Calculations on the Ta-W compound TaW (Cmme) with DFT-r2SCAN yield an elastic modulus c11 of 395 GPa, an elastic modulus c12 of 177 GPa, an elastic modulus c13 of 198 GPa, an elastic modulus c22 of 374 GPa, an elastic modulus c23 of 182 GPa and an elastic modulus c33 of 401 GPa.
Calculations on MgZn2Ti3O8 (magnesium zinc titanium oxide) (C2/m) with r2SCAN+U yield a CBM effective mass of 1.70 m₀.
With DFT-PBEsol, we obtain for sulfur-site bismuth in a sheet of GdSI (1 in 12) a lattice constant a of 4.179 Å, a unit-cell edge length b of 5.411 Å, a height difference Δz between the highest and lowest atoms of 6.804 Å, a ⟨d⟩ from the doped site to its 4 NNs of 3.150 Å and a change in the in-plane area per atom of 1.393 %.
Calculations on InMo3Te3 (indium molybdenum telluride) (P6_3/m) with r2SCAN+rVV10 yield a daylight transmission at 10 nm thickness of 19 %, a width of the hyperbolic frequency range of 0.21 eV and a mean ε2 over 800–2500 nm (interband only, no Drude term) of 3.1.
Calculations on C4H10Te (P1) with rVV10 yield a density of 2.107 g/cm^3, a mean nearest-neighbour distance of 1.179 Å, a lattice constant a of 4.984 Å, a unit-cell edge length b of 5.379 Å, a lattice constant c of 11.01 Å and an avg. 1NN shell distance (Te site) of 1.695 Å.
Calculations on the Y-Cu-Zn compound Y2Cu3Zn4 (Fmmm) with DFT-r2SCAN yield a N(EF) of 0.35 per eV per atom.
With DFT-r2SCAN, we obtain for a (110)-oriented surface of V-Pd compound VPd2 (Immm) (VPd2-terminated, with VPd2 beneath) a direction-averaged surface stress (tensile positive) of 1.0 N/m.
With a fit to the RPA's screening (on r2SCAN's bands), we obtain for Sc4C3 (scandium carbide) (I-43d) a screening wavenumber of 1.42 Å⁻¹.
Calculations on MnCr3(PO4)4 (Pm) with r2SCAN+U yield an elastic modulus c46 of 8.7 GPa.
Calculations on La3ScP5 (lanthanum scandium phosphide) (P6_3/mcm) with DFT-HSE06 yield a calculated energy gap of 0.00 eV.
With DFT-HSE06, we obtain for Rb4AmO4 (rubidium americium oxide) (C2/m) a calculated energy gap of 1.26 eV.
Calculations on BaMn2O(PO4)2 (C2) (at 300 K) with r2SCAN+U yield an ω at 50% κph accumulation (100 nm grains) of 63 cm^-1 and an ω at 90% κph accumulation (100 nm grains) of 172 cm^-1.